With r2SCAN, we obtain for B2 CaHg a λep of 0.38, a proportion of the total e-ph coupling strength λ carried by the three lowest-lying branches of 76 %, a Tc of 0.00 K, a superconducting Tc from anisotropic theory of 0.12 K, a γ (with electron-phonon mass enhancement) of 3.5 mJ/(K² mol of formula units) and a sum of the spin-up and spin-down DOS at the Fermi energy of 0.53 per eV per atom. When it is measured, the superconducting temperature is 1.6 K (B2 (CsCl type)).
Calculations on tetragonal YAuAl₃ intermetallic [I4mm, #107] with PBEsol + SOC yield a λep of 0.24, a proportion of the total e-ph coupling strength λ carried by the three lowest-lying branches of 40 %, a Tc of 0.00 K, a superconducting Tc from anisotropic theory of 0.00 K, a γ (with electron-phonon mass enhancement) of 3.4 mJ/(K² mol of formula units) and a sum of the spin-up and spin-down DOS at the Fermi energy of 0.23 per eV per atom.
With PBEsol, we obtain for trigonal manganese gallium silicide (Mn₂Ga₂Si) [P3̄m1, #164] an electron-phonon coupling strength in the minority spin channel of 0.50 and a transport EPC parameter in the minority spin channel of 0.50.
Calculations on CaRh2Ge2 [I4/mmm] with r2SCAN yield a λep of 0.21, a proportion of the total e-ph coupling strength λ carried by the three lowest-lying branches of 36 %, a Tc of 0.00 K, a superconducting Tc from anisotropic theory of 0.00 K, a γ (with electron-phonon mass enhancement) of 3.8 mJ/(K² mol of formula units) and a sum of the spin-up and spin-down DOS at the Fermi energy of 0.27 per eV per atom.
With r2SCAN, we obtain for monoclinic strontium zinc germanide (Sr₃Zn₂Ge₄) [C2/m, #12] a λep of 0.38, a proportion of the total e-ph coupling strength λ carried by the three lowest-lying branches of 32 %, a Tc of 0.12 K, a superconducting Tc from anisotropic theory of 0.41 K, a McMillan superconducting critical temperature of 0.14 K and a critical temperature Tc estimated with the Allen–Dynes equation of 0.14 K.
With PBEsol, we obtain for tetragonal CoPt₅ intermetallic [P4/mmm, #123] an electron-phonon coupling strength in the minority spin channel of 0.62 and a transport EPC parameter in the minority spin channel of 0.65.
Calculations on hexagonal gallium titanium nitride (GaTi₄N₃) [P6₃/mmc, #194] with r2SCAN yield a λep of 0.13, a proportion of the total e-ph coupling strength λ carried by the three lowest-lying branches of 6 %, a Tc of 0.00 K, a superconducting Tc from anisotropic theory of 0.00 K, a γ (with electron-phonon mass enhancement) of 3.0 mJ/(K² mol of formula units) and a sum of the spin-up and spin-down DOS at the Fermi energy of 0.14 per eV per atom.
Calculations on tetragonal dysprosium palladium silicide (DyPd₂Si₂) [I4/mmm, #139] with r2SCAN yield a λep of 0.39, a proportion of the total e-ph coupling strength λ carried by the three lowest-lying branches of 33 %, a superconducting critical temperature Tc in the absence of 4f moments of 0.24 K, a SC transition temperature including gap anisotropy in the absence of 4f moments of 0.29 K, a critical temperature Tc from McMillan's formula with 4f magnetism ignored of 0.29 K and a superconducting transition temperature from the Allen–Dynes equation without 4f moments of 0.29 K.
With r2SCAN, we obtain for monoclinic tantalum telluride (Ta₂Te₃) [C2/m, #12] a λep of 0.49, a proportion of the total e-ph coupling strength λ carried by the three lowest-lying branches of 23 %, a Tc of 0.56 K, a superconducting Tc from anisotropic theory of 0.68 K, a McMillan superconducting critical temperature of 0.66 K and a critical temperature Tc estimated with the Allen–Dynes equation of 0.67 K.
Calculations on In4As3S [I-42m] with r2SCAN yield a λep of 0.43, a proportion of the total e-ph coupling strength λ carried by the three lowest-lying branches of 30 %, a Tc of 0.24 K, a superconducting Tc from anisotropic theory of 0.26 K, a McMillan superconducting critical temperature of 0.32 K and a critical temperature Tc estimated with the Allen–Dynes equation of 0.32 K.
Calculations on orthorhombic BaAu intermetallic [Pnma, #62] with r2SCAN yield a λep of 0.36, a proportion of the total e-ph coupling strength λ carried by the three lowest-lying branches of 21 %, a Tc of 0.00 K, a superconducting Tc from anisotropic theory of 0.00 K, a γ (with electron-phonon mass enhancement) of 4.2 mJ/(K² mol of formula units) and a sum of the spin-up and spin-down DOS at the Fermi energy of 0.66 per eV per atom.
Calculations on tetragonal ScZn₁₂ intermetallic [I4/mmm, #139] with r2SCAN yield a λep of 0.28, a proportion of the total e-ph coupling strength λ carried by the three lowest-lying branches of 21 %, a Tc of 0.00 K, a superconducting Tc from anisotropic theory of 0.00 K, a γ (with electron-phonon mass enhancement) of 7.1 mJ/(K² mol of formula units) and a sum of the spin-up and spin-down DOS at the Fermi energy of 0.18 per eV per atom.